First-principles data

With DFT (r2SCAN), we obtain for Sr3(BO3)2 [R-3c] a cell volume V (hexagonal axes, Z = 6) of 889.7 Å³.

With SevenNet-l3i5 (machine-learned potential), we obtain for Na₆H₂ClF₃ [Cm] a unit cell volume (24 atoms) of 360.6 Å³.

Calculations on S₂I [Pban] with r2SCAN+D4 yield a unit cell volume (Z = 8) of 971.5 Å³.

Calculations on W [Im-3m] with DFT-LDA yield a volume of the conventional unit cell of 30.82 Å³, a number of atoms in the cell of 2 and a volume per atom of 15.41 Å³.

Calculations on Nb₂Sr₃O₈ [R3̄m] with hybrid DFT (HSE06) yield a volume of the unit cell (hexagonal axes, 39 atoms) of 615.4 Å³ and a volume per atom of 15.78 Å³.

Calculations on Mg₆CdZn₂W₃ [Fmmm] with HSE12 yield a cell volume (48 atoms) of 825.7 Å³.

With BLYP, we obtain for Mg2ZrCu [I4/mmm] a cell volume V (16 atoms) of 318.9 Å³ and a volume per atom of 19.93 Å³.

With DFT (r2SCAN), we obtain for Rh₄SrKAs₄ [P4/mmm] a unit-cell volume (10 atoms) of 206.7 Å³.

With DFT (r2SCAN), we obtain for CdPd [Pnma] a unit cell volume (8 atoms) of 136.2 Å³.

Calculations on Rb₂GeF₄Br₂ [I4/mmm] with DFT (r2SCAN) yield a volume of the conventional unit cell of 449.8 Å³ and a number of formula units Z of 2.

With DFT-LDA, we obtain for CoSb2-type IrN₂ a unit cell volume (Z = 4) of 106.7 Å³.

Calculations on BiFrBr₆ [R3̄] with PET-MAD-S 1.6 (machine-learned potential) yield a volume of the unit cell (hexagonal axes, Z = 3) of 852.7 Å³.

With PET-OMAD-S (machine-learned potential), we obtain for MgTaScAs [Pmmn] a unit cell volume of 162.4 Å³, a number of formula units Z of 2 and a volume per atom of 20.30 Å³.

Calculations on NaCr4Ru(CO)20(C2HNF2)3(CN)F2 [P1] with r2SCAN+rVV10 yield a unit cell volume of 920.7 Å³, a number of formula units Z of 1 and a volume per atom of 13.54 Å³.

With r2SCAN+rVV10, we obtain for CdLi₂Cl₄ [P2₁/m] a conventional cell volume (Z = 2) of 307.4 Å³ and a volume per atom of 21.96 Å³.

With DFT (r2SCAN), we obtain for Co₂FeSc [Fm3̄m] a volume of the unit cell (16 atoms) of 212.3 Å³.

Calculations on ScYO3 [R-3c] with DFT (PBEsol) yield a unit cell volume (hexagonal axes) of 414.2 Å³ and a number of formula units Z of 6.

With r2SCAN-L, we obtain for Zr₂CO [P4/mmm] a unit cell volume of 50.17 Å³, a number of atoms in the cell of 4 and a volume per atom of 12.54 Å³.

Calculations on Zn₃Cd₃S₂Se₄ [P3m1] with DFT (r2SCAN) yield a volume of the unit cell of 295.0 Å³ and a number of atoms in the cell of 12.

With DFT (PBE), we obtain for AlTi [P3m1] a volume of the unit cell of 168.5 Å³ and a number of formula units Z of 5.

Calculations on Sn₃SiS₄Se₄ [P2/m] with r2SCAN+D3(BJ) yield a volume of the conventional unit cell of 284.4 Å³, a number of formula units Z of 1 and a volume per atom of 23.70 Å³.

With PET-OMAD-S (machine-learned potential), we obtain for Zn₂AuZr [Fm3̄m] a volume of the unit cell (16 atoms) of 257.0 Å³.

Calculations on Mo₃NbTaW [Cmm2] with r2SCAN+rVV10 yield a volume of the conventional unit cell of 195.0 Å³ and a number of atoms in the cell of 12.

With DFT (PBEsol), we obtain for Pd₃IrFe₄ [P4/mmm] a unit cell volume (Z = 1) of 104.4 Å³.

Calculations on CrCs₂H₅ [P4/mmm] with DFT (r2SCAN) yield a cell volume V of 167.0 Å³ and a number of atoms in the cell of 8.

With DFT (PBEsol), we obtain for TiGe [P3̄m1] a unit-cell volume (Z = 2) of 67.55 Å³ and a volume per atom of 16.89 Å³.

Calculations on CdHg₂Te₃ [C2] with DFT-LDA yield a conventional cell volume of 349.8 Å³ and a number of formula units Z of 2.

With DFT (r2SCAN), we obtain for Mo₂Li₃N₄ [R3̄m] a cell volume (hexagonal axes, 27 atoms) of 245.4 Å³.

Calculations on InZn₃Ba [I4mm] with DFT (PBEsol) yield a cell volume V (10 atoms) of 230.1 Å³.

With DFT (PBE), we obtain for Al₃CrNd₂ [P6₃/mmc] a unit cell volume (Z = 4) of 550.6 Å³.

Calculations on LaGeO2(PO4) [P2/c] with r2SCAN+rVV10 yield a unit-cell volume (18 atoms) of 217.1 Å³.

With DFT (PBEsol), we obtain for In₃PAsSb [Cm] a conventional cell volume of 350.3 Å³ and a number of formula units Z of 2.